BeSc3C2F3 (space group P63mc) / HSE06 / calculated E_g: 0.99 eV